Simulation summary

Formula, Symmetry, Functional, Result, experimental value
Sc2MgZrRh4, R-3m, r2SCAN meta-GGA, shear modulus G 64.8 GPa; tensile modulus 170 GPa; Poisson coefficient 0.31; calculated density 7.81 g/cm³; incompressibility K 152 GPa; universal elastic anisotropy (AU) 0.01, -
Sr2Sc4As3O2, I4/mmm, r2SCAN meta-GGA, shear modulus G 51.3 GPa; tensile modulus 127 GPa; Poisson coefficient 0.23; calculated density 4.63 g/cm³; incompressibility K 75.1 GPa; universal elastic anisotropy (AU) 0.29, -
CuSiO3, Pmma, r²SCAN+rVV10, shear modulus G 30.1 GPa; tensile modulus 77.7 GPa; Poisson coefficient 0.29; calculated density 4.14 g/cm³; incompressibility K 47.3 GPa; universal elastic anisotropy (AU) 11, -
Sr2Mg6Sn3, #189, r2SCAN meta-GGA, shear modulus G 25.3 GPa; tensile modulus 62.1 GPa; Poisson coefficient 0.23; calculated density 3.63 g/cm³; incompressibility K 37.9 GPa; universal elastic anisotropy (AU) 0.16, -
Ba2DySbO6, Fm-3m, r2SCAN meta-GGA, shear modulus G 88.1 GPa; tensile modulus 220 GPa; Poisson coefficient 0.25; calculated density 7.25 g/cm³; incompressibility K 147 GPa; universal elastic anisotropy (AU) 0.14, density = 7.259 g/cm³ (cubic)
ZrAu2Zn, #225, r2SCAN meta-GGA, shear modulus G 21.4 GPa; tensile modulus 61.3 GPa; Poisson coefficient 0.43; calculated density 12.9 g/cm³; incompressibility K 146 GPa; universal elastic anisotropy (AU) 3.8, -
CoNiCuGe2, #51, r2SCAN meta-GGA, shear modulus G 82 GPa; tensile modulus 209 GPa, -
Ba4P3, #55, r²SCAN+rVV10, shear modulus G 17.7 GPa; tensile modulus 45.3 GPa; Poisson coefficient 0.28; calculated density 4.55 g/cm³; incompressibility K 34.0 GPa; universal elastic anisotropy (AU) 0.16, -